First-principles data

Within r2SCAN+rVV10, FrCeCuTe3 [Cmcm, No. 63] is found to have an enthalpy of formation of -1.13 eV atom⁻¹. Sc3IrGaAl2Ge2 [Amm2, No. 38] was studied in r²SCAN, where its enthalpy of formation equals -0.94 eV atom⁻¹. Within PBEsol, Au2CdGeS4 [I-42m] is found to have an enthalpy of formation of -0.21 eV atom⁻¹. Within r²SCAN, Ti3Pd4Zn4 [Immm, No. 71] is found to have an enthalpy of formation of -0.50 eV atom⁻¹. Sr2InTaO6 [C2/m, No. 12] was studied in MACE-MPA-0 (machine-learned potential), where its enthalpy of formation equals -2.84 eV atom⁻¹. Tl5AtF8 [I-4, No. 82] was studied in r²SCAN, where its enthalpy of formation equals -1.83 eV atom⁻¹. Within r²SCAN, Ca2Hg7 [P-3m1, No. 164] is found to have an enthalpy of formation of -0.36 eV atom⁻¹. Ba2Au3In4Sn [P-4m2, No. 115] was studied in r²SCAN, where its enthalpy of formation equals -0.61 eV atom⁻¹. ErCu(TeO3)2Br [P2_1/c, No. 14] was studied in r²SCAN, where its enthalpy of formation equals -1.70 eV atom⁻¹. Ag2Bi2O3 [I4/mmm, No. 139] was studied in r2SCAN+rVV10, where its enthalpy of formation equals -0.40 eV atom⁻¹. Within r²SCAN, Zn4HgSeTe4 [P1] is found to have an enthalpy of formation of -0.53 eV atom⁻¹. Mg2La2Sb2O [I4/mmm, No. 139] was studied in HSE06, where its enthalpy of formation equals -1.50 eV atom⁻¹. Zr3Te4S2 [P3m1] was studied in HSE06+D3, where its enthalpy of formation equals -1.27 eV atom⁻¹. LaPt2ZnSi [P4/nmm, No. 129] was studied in LDA (remark: doubtful: it includes the strain energy of another functional's geometry), where its enthalpy of formation equals -0.97 eV atom⁻¹. Within r²SCAN, MgTa3B8 [P6/mmm, No. 191] is found to have an enthalpy of formation of -0.63 eV atom⁻¹. Within r²SCAN, RbBe4As3 [P4/mmm, No. 123] is found to have an enthalpy of formation of -0.36 eV atom⁻¹. Within r2SCAN+rVV10, C4H18B2P2 [P2_1/c, No. 14] is found to have an enthalpy of formation of -0.19 eV atom⁻¹. YFe4B [P6/mmm, No. 191] was studied in r²SCAN, where its enthalpy of formation equals -0.16 eV atom⁻¹. LiMgAs [F-43m] was studied in r²SCAN, where its enthalpy of formation equals -0.90 eV atom⁻¹. Within r²SCAN, Pd2AgB [R3m, No. 160] is found to have an enthalpy of formation of -0.14 eV atom⁻¹. Ca2Ir3AuGe4 [P-4m2] was studied in r²SCAN, where its enthalpy of formation equals -0.57 eV atom⁻¹. Within r²SCAN, ScBe5 [P6/mmm, No. 191] is found to have an enthalpy of formation of -0.21 eV atom⁻¹. Within r²SCAN, TaMnPd14 [P4/mmm, No. 123] is found to have an enthalpy of formation of -0.26 eV atom⁻¹. Within r²SCAN, ordered CdTe0.875S0.125 [F-43m, No. 216] is found to have an enthalpy of formation of -0.58 eV atom⁻¹.